Calculated properties

Zr₂TaS₅Te (space group #8), biaxially strained by -1% in the (001) plane
functional: r²SCAN+D3(BJ)
remark: doubtful
DOS within ~0.2 eV of E_F: 0.403 states/eV per atom

Sr₃Al₅ (space group #194)
functional: r2SCAN meta-GGA
formation energy: -0.29 eV atom⁻¹

Rb₄La₃ScSe₈ (space group #166)
functional: r²SCAN+rVV10
formation energy: -2.01 eV atom⁻¹

ScAs(100) deposited on CsICl₂(112̄0)
functional: r²SCAN+rVV10 with HSE06 band edges
remark: this method failed a lab check: a barrier's change between two metals on one substrate
n-type barrier height: 1.00 eV
p-type barrier height: 2.21 eV

BaGaAsO (space group #186), p-type transport
functional: r²SCAN with spin–orbit coupling
absolute Seebeck coefficient S(T = 900 K) at doping level N = 1e+18 cm⁻³: 626 μV K⁻¹
absolute Seebeck coefficient S(T = 900 K) at doping level N = 1e+19 cm⁻³: 432 μV K⁻¹
absolute Seebeck coefficient S(T = 900 K) at doping level N = 1e+20 cm⁻³: 251 μV K⁻¹
absolute Seebeck coefficient S(T = 900 K) at doping level N = 1e+21 cm⁻³: 102 μV K⁻¹

AlSiSe₃ (space group #162), selenium-site nitrogen, at the allowed chemical potentials that minimize its formation energy
functional: r²SCAN+rVV10 with HSE06 band edges
formation energy for E_F in the middle of the band gap: 2.61 eV

amorphous Si67Ba33 oxide
functional: r²SCAN+rVV10
remark: a learned potential made the glass; this method failed its lab check; its conductivities tend to be low
thermal conductivity at 100 K from Allen-Feldman theory: 0.312 W/(m K)
thermal conductivity at 150 K from Allen-Feldman theory: 0.401 W/(m K)
thermal conductivity at 200 K from Allen-Feldman theory: 0.464 W/(m K)
thermal conductivity at 250 K from Allen-Feldman theory: 0.510 W/(m K)
thermal conductivity at 400 K from Allen-Feldman theory: 0.597 W/(m K)
thermal conductivity at 500 K from Allen-Feldman theory: 0.629 W/(m K)

BaAgF₅ (space group #15)
functional: r²SCAN shifted to the HSE06 gap
zero-frequency electronic refractive index: 1.76
ion-clamped dielectric constant: 3.11
refractive index n (λ = 589 nm): 1.85
static electronic birefringence: 0.374
optical birefringence at 589 nm: 0.492
photon energy hν at the 1 per micron onset of direct absorption: 3.14 eV

MgCu₂(111)/monoclinic MoO₂(010) interface
functional: r²SCAN+rVV10
ideal work of separation: 2.26 J m-2
shortest nearest-neighbour distance across the interface: 1.93 Å
work function difference (MgCu₂ minus MoO₂): -2.05 eV

HfTi4S4Se6 (space group P3m1), -1.2% uniaxial strain along [1-100]
functional: DFT-LDA
DOS within ~0.4 eV of E_F: 0.370 states/eV per atom

Ta₄MoC₄ (space group #87)
functional: r2SCAN meta-GGA
D(E_F): 0.24 per eV per atom

KPu(PO₄)₂ (space group #12)
functional: r2SCAN meta-GGA
E_above_hull: 59 meV per atom
cohesion energy: 5.39 eV atom⁻¹
mass per unit volume: 4.11 g/cm^3
ΔE_f with SOC: -2.619 eV atom⁻¹